{"compound": "Nb4VN5", "space_group": "I4/mmm", "method": "hybrid DFT (HSE06)", "remark": "another spin order may be lower", "net moment [μB/formula unit]": 1.95}
{"compound": "Na5In2Te6", "space_group": "Cmc21", "method": "r2SCAN+rVV10", "total spin moment [μB per formula unit]": 0.00}
{"compound": "CsTlTe", "space_group": "P3m1", "method": "r2SCAN+rVV10", "net magnetic moment [μB per formula unit]": 0.00}
{"compound": "NiCoGe", "space_group": "I4mm", "method": "DFT (LDA)", "total magnetic moment [μB per formula unit]": 0.00}
{"compound": "MoFe2Pt", "space_group": "I-4m2", "method": "TASK", "remark": "doubtful", "net magnetic moment [μB/formula unit]": 3.91}
{"compound": "Na2SnF6", "space_group": "P42/mnm", "method": "r2SCAN0", "magnetic moment [μB/formula unit]": 0.00}
{"compound": "KCuAlF6", "space_group": "P4mm", "method": "DFT (r2SCAN)", "magnetic moment per formula unit [μB]": 0.00}
{"compound": "Ag6TaF12", "space_group": "R-3", "method": "DFT (r2SCAN)", "total spin moment per formula unit [μB]": 1.00}
{"compound": "Sr3CuRuO6", "space_group": "C2/c", "method": "DFT (r2SCAN)", "remark": "another spin order may be lower", "total magnetic moment [μB per formula unit]": 2.50}
{"compound": "Cr6Ni16Ge7", "space_group": "I-42m", "method": "DFT-PBE", "total spin moment per formula unit [μB]": 0.00}
{"compound": "BaFeO2", "space_group": "P42/mmc", "method": "r2SCAN+U", "total magnetic moment [μB/formula unit]": 0.00}
{"compound": "Ge5Si7As2", "space_group": "P3m1", "method": "r2SCAN+D4", "magnetic moment per formula unit [μB]": 0.00}
{"compound": "TbZrO3Cl", "space_group": "C2/m", "method": "DFT (r2SCAN)", "remark": "4f moments left out", "total magnetic moment [μB per formula unit]": 0.00}
{"compound": "Al2SnS4", "space_group": "I422", "method": "DFT (r2SCAN)", "net magnetic moment [μB/formula unit]": 0.00}
{"compound": "Lu3AuAl5", "space_group": "P-62m", "method": "DFT (r2SCAN)", "net moment per formula unit [μB]": 0.00}
{"compound": "Ho3Rh2Si3", "space_group": "Cmcm", "method": "DFT (r2SCAN)", "remark": "4f moments left out", "magnetic moment per formula unit [μB]": 0.00}
{"compound": "Ti2Cu2B3", "space_group": "Cmcm", "method": "DFT (r2SCAN)", "magnetic moment [μB per formula unit]": 0.00}
{"compound": "Fe5CoPd2N2", "space_group": "I4/mmm", "method": "DFT (r2SCAN)", "magnetic moment [μB/formula unit]": 16.51}
{"compound": "AgCuZnSiTe4", "space_group": "I-4", "method": "r2SCAN+rVV10", "net magnetic moment [μB/formula unit]": 0.00}
{"compound": "CrN", "space_group": "Pm-3n", "method": "DFT (r2SCAN)", "magnetic moment [μB/formula unit]": 0.00}
{"compound": "Y4MnCr3O14", "space_group": "R-3m", "method": "r2SCAN+U", "total spin moment per formula unit [μB]": 9.00}
{"compound": "AgAlBr4", "space_group": "P-42c", "method": "r2SCAN+rVV10", "magnetic moment [μB/formula unit]": 0.00}
{"compound": "CsSc3O5", "space_group": "Pnma", "method": "r2SCAN+rVV10", "total magnetic moment [μB per formula unit]": 0.00}
{"compound": "Ca2Pt2Sb", "space_group": "Immm", "method": "DFT (r2SCAN)", "magnetic moment [μB per formula unit]": 0.00}
{"compound": "GeNb3Te3", "space_group": "P63/m", "method": "r2SCAN+rVV10", "magnetic moment [μB per formula unit]": 0.00}
{"compound": "FeNiP", "space_group": "I-4m2", "method": "DFT (r2SCAN)", "magnetic moment [μB/formula unit]": 0.00}
{"compound": "LiSbS2", "space_group": "C2/c", "method": "hybrid DFT (HSE06)", "total magnetic moment [μB/formula unit]": 0.00}
{"compound": "Ta2CoAu", "space_group": "P4mm", "method": "DFT (r2SCAN)", "total spin moment [μB/formula unit]": 0.00}
{"compound": "Co3Pd", "space_group": "P-6m2", "method": "DFT (r2SCAN)", "magnetic moment per formula unit [μB]": 5.78}
{"compound": "Mg2TaIr3", "space_group": "P-3m1", "method": "DFT (r2SCAN)", "net magnetic moment [μB per formula unit]": 0.00}
{"compound": "PtCoCu2", "space_group": "I-4m2", "method": "DFT (r2SCAN)", "remark": "another spin order may be lower", "total spin moment per formula unit [μB]": 2.25}
{"compound": "KAlMo2O8", "space_group": "P-4", "method": "DFT (r2SCAN)", "total magnetic moment per formula unit [μ_B]": 0.00}